DFT results

[PBEsol] LaO in Fm-3m: magnetization M = 0.0 μB per atom
[r2SCAN] SrCaAu₂P₂ in P3̄m1: shear modulus = 41.0 GPa, Young's modulus = 104 GPa, Poisson's ratio σ = 0.27, mass density = 7.37 g/cc, inverse volume compressibility = 70.1 GPa, elastic anisotropy index Aᵁ = 0.50
[r2SCAN+rVV10] Ti₂GaN (101̄1) [P6₃/mmc] covered by Al (100) [Fm3̄m]: ideal work of separation = 2.53 J m-2, shortest nearest-neighbour distance across the interface = 2.07 angstrom, contact potential = 0.408 eV
[r2SCAN] Ho₂OSeF₂ in P6₃/m: per-axis rms displacement of Ho atoms from equilibrium at 0 K = 0.030 angstrom, per-axis rms displacement of O atoms from equilibrium at 0 K = 0.052 angstrom, per-axis rms displacement of Se atoms from equilibrium at 0 K = 0.039 angstrom, per-axis rms displacement of F atoms from equilibrium at 0 K = 0.058 angstrom
[PBEsol] LaRuRhP₂ in I4̄m2: elastic constant C33 = 121.6 GPa, elastic constant C44 = 39.16 GPa, orientationally averaged unscreened plasma frequency = 3.728 eV, in-plane Drude plasma frequency = 3.569 eV, Drude plasma frequency for light polarized along c = 4.027 eV, ρ × λ (directional average) = 18.66 10⁻¹⁶ Ω m²
[r2SCAN] Li₃FeN₂ in Ibam: bulk modulus K = 94 GPa
[r2SCAN] ScTeSe in P1̄: shear modulus = 25 GPa, Young's modulus = 64 GPa
[r2SCAN+rVV10] 34.2Ta₂O₅·65.8TeO₂ glass (remark: a learned potential made the glass): ρ = 6.527 g/cc, Young's modulus = 66.212 GPa, avg. CN of cations = 4.835, average bond length d_avg = 1.959 angstrom, E_form = -2.155 eV/atom
[r2SCAN+SOC] Sr₂LiAuP₂ in Pmm2 (remark: doubtful: it includes the strain energy of another functional's geometry): enthalpy of formation = -1.1 eV/atom
[r2SCAN] ZnTe, migration of the Cd_Zn–V_Zn pair, zinc-blende, doubly negative (remark: this method missed its lab check): 3D migration barrier = 1.39 eV
[r2SCAN+U+rVV10] NaTlMoCl₆ in P3̄1c: hole effective mass in the ab plane = 2.2 m₀, hole eff. mass (c direction) = 1.5 m₀
[r2SCAN] RbCuGaF₆ in C2, temp. 300 K: frequency at 50% cumulative lattice thermal conductivity for 100 nm grains = 45 cm-1, frequency at 90% cumulative lattice thermal conductivity for 100 nm grains = 189 cm-1